RbAgOsCl6 (P1), 189Os Mössbauer spectrum by r2SCAN+rVV10 → average isomer shift relative to a ¹⁸⁹Ir source 1.02 mm/s